Within DFT-r2SCAN, orthorhombic Pd2Pt2Cu (Immm, orthorhombic) is found to have a free-carrier plasma frequency of 4.75 eV, a Fermi velocity v_F (rms) of 3.14 ×10⁵ m/s, a product of electrical resistivity ρ and carrier mean free path λ of 8.96 ×10⁻¹⁶ Ω m², a minimum plasma energy ħω_p of 3.53 eV, an ω_p,max of 5.89 eV and a ρλ product along the best axis of 6.24 ×10⁻¹⁶ Ω m².
Within r²SCAN+rVV10, Ca2PtBi (P4/mmm) is found to have a free-carrier plasma frequency of 6.23 eV, a Fermi velocity v_F (rms) of 11.4 ×10⁵ m/s, a product of electrical resistivity ρ and carrier mean free path λ of 15.2 ×10⁻¹⁶ Ω m², a minimum plasma energy ħω_p of 3.28 eV, an ω_p,max of 7.26 eV and a ρλ product along the best axis of 11.3 ×10⁻¹⁶ Ω m².
orthorhombic Mg6NiAu5 (Cmmm, orthorhombic) was studied in DFT-r2SCAN, where its free-carrier plasma frequency equals 7.57 eV, its Fermi velocity v_F (rms) equals 11.1 ×10⁵ m/s, its product of electrical resistivity ρ and carrier mean free path λ equals 9.76 ×10⁻¹⁶ Ω m², its minimum plasma energy ħω_p equals 7.38 eV, its ω_p,max equals 7.74 eV and its ρλ product along the best axis equals 9.41 ×10⁻¹⁶ Ω m².
Within DFT-r2SCAN, triclinic Ni7Pt4 (P-1, triclinic) is found to have a free-carrier plasma frequency of 4.73 eV, a Fermi velocity v_F (rms) of 3.42 ×10⁵ m/s, a product of electrical resistivity ρ and carrier mean free path λ of 10.1 ×10⁻¹⁶ Ω m², a minimum plasma energy ħω_p of 4.51 eV, an ω_p,max of 4.87 eV and a ρλ product along the best axis of 9.66 ×10⁻¹⁶ Ω m².
cubic ordered Mg0.5Zn0.5Rh (Fm-3m, cubic) was studied in DFT-r2SCAN, where its free-carrier plasma frequency equals 7.09 eV, its Fermi velocity v_F (rms) equals 7.56 ×10⁵ m/s and its product of electrical resistivity ρ and carrier mean free path λ equals 7.50 ×10⁻¹⁶ Ω m².
Within DFT-r2SCAN, orthorhombic La6Ga2Ge (Immm, orthorhombic) is found to have a free-carrier plasma frequency of 1.50 eV, a Fermi velocity v_F (rms) of 1.77 ×10⁵ m/s, a product of electrical resistivity ρ and carrier mean free path λ of 42.4 ×10⁻¹⁶ Ω m², a minimum plasma energy ħω_p of 1.44 eV, an ω_p,max of 1.60 eV and a ρλ product along the best axis of 37.7 ×10⁻¹⁶ Ω m².
orthorhombic Tm-123 was studied in DFT-r2SCAN, where its free-carrier plasma frequency equals 2.21 eV, its Fermi velocity v_F (rms) equals 3.57 ×10⁵ m/s, its product of electrical resistivity ρ and carrier mean free path λ equals 38.3 ×10⁻¹⁶ Ω m², its minimum plasma energy ħω_p equals 0.65 eV, its ω_p,max equals 3.29 eV and its ρλ product along the best axis equals 18.5 ×10⁻¹⁶ Ω m².
Within DFT-r2SCAN, tetragonal FeCo2Rh9 (P4/mmm, tetragonal) is found to have a free-carrier plasma frequency of 6.00 eV, a Fermi velocity v_F (rms) of 4.60 ×10⁵ m/s, a product of electrical resistivity ρ and carrier mean free path λ of 7.16 ×10⁻¹⁶ Ω m², a minimum plasma energy ħω_p of 5.74 eV, an ω_p,max of 6.13 eV and a ρλ product along the best axis of 6.80 ×10⁻¹⁶ Ω m².